BO6Sc3 in Pnma, no. 62 | HSE06+D3 | unit-cell volume 423.2 Å³ | number of atoms in the cell 40
Al3CuIrNiY3 in P-6, no. 174 | SevenNet-0 (machine-learned potential) | cell volume (9 atoms) 171.9 Å³
AlIn2Mg3P3SSe2 in Pmn21, no. 31 | r2SCAN+rVV10 | conventional cell volume 582.5 Å³ | number of atoms in the cell 24 | volume per atom 24.27 Å³
TiRu3Al2 in P-3m1 | PBEsol | volume of the unit cell (6 atoms) 80.99 Å³ | volume per atom 13.50 Å³
NbTaTe6 in Amm2, no. 38 | r2SCAN+rVV10 | unit cell volume 429.6 Å³ | number of formula units Z 2 | volume per atom 26.85 Å³
CuLuO2 in R-3m, no. 166 | r2SCAN | unit cell volume (hexagonal axes, 12 atoms) 173.6 Å³
HgO3Pb3 in R-3, no. 148 | r2SCAN+rVV10 | cell volume V (hexagonal axes, 42 atoms) 991.6 Å³
half-Heusler PtSnZr | PBE | unit cell volume (Z = 4) 262.3 Å³
InI (indium(I) iodide) in Cmcm, no. 63 | HSE06 | cell volume 308.8 Å³ | number of atoms in the cell 8
InSb (indium antimonide) in Pa-3, no. 205 | revPBE | unit cell volume 548.9 Å³ | number of formula units Z 8 | volume per atom 34.31 Å³
O7PbTi3 in P21/m, no. 11 | r2SCAN | volume of the unit cell 268.8 Å³ | number of formula units Z 2 | volume per atom 12.22 Å³
C5Nb4Ta in P-6m2, no. 187 | PBE | unit cell volume 116.2 Å³ | number of formula units Z 1
I2N2Sr in C2/m, no. 12 | r2SCAN+rVV10 | conventional cell volume (Z = 2) 377.1 Å³
ordered Sn0.125Si0.875C in R3m, no. 160 | PBEsol | unit cell volume (hexagonal axes, 48 atoms) 528.2 Å³ | volume per atom 11.00 Å³
AuF6Pd in P21/c, no. 14 | r2SCAN+rVV10 | volume of the unit cell 217.0 Å³ | number of formula units Z 2
PbF4 (lead tetrafluoride) in C2/c, no. 15 | r2SCAN+D3(BJ) | cell volume 250.6 Å³ | number of atoms in the cell 20 | volume per atom 12.53 Å³
BaBiFS2 in P4/nmm, no. 129 | PET-MAD-S 1.6+D3(BJ) (machine-learned potential) | volume of the unit cell 244.5 Å³ | number of formula units Z 2
MoH in P42/mmc | LDA | volume of the unit cell (Z = 2) 36.57 Å³
monoclinic HNaO | r2SCAN | unit cell volume 62.81 Å³ | number of atoms in the cell 6
Ni4Ti in R-3m, no. 166 | r2SCAN | unit-cell volume (hexagonal axes) 172.7 Å³ | number of atoms in the cell 15
Bi2Ge2S7 in C2/m, no. 12 | r2SCAN | unit-cell volume (22 atoms) 578.7 Å³ | volume per atom 26.30 Å³
TiMoAl6 in P4/mmm | r2SCAN | volume of the conventional unit cell 121.1 Å³ | number of atoms in the cell 8 | volume per atom 15.14 Å³
YZrSn4 in F-43m | r2SCAN | volume of the unit cell (24 atoms) 619.5 Å³
EuSO4 (europium(II) sulfate) in P-3m1, no. 164 | r2SCAN | volume of the conventional unit cell (12 atoms) 179.9 Å³ | volume per atom 14.99 Å³